formula; space group; functional; result
VTi3C2; R-3m, #166; MACE-MPA-0 (machine-learned potential); cell volume V (hexagonal axes, 36 atoms) 453.5 Å³
CuGe4Se3Te2; R3m, #160; PBEsol; "cell volume V (hexagonal axes) 651.1 Å³; number of atoms in the cell 30; volume per atom 21.70 Å³"
SnCe3La3Mg; P-4m2, #115; PET-OMat-S (machine-learned potential); cell volume V (Z = 1) 244.0 Å³
Rb3Cs5Te4; Pm, #6; SCAN+rVV10; "cell volume V 590.5 Å³; number of formula units Z 1"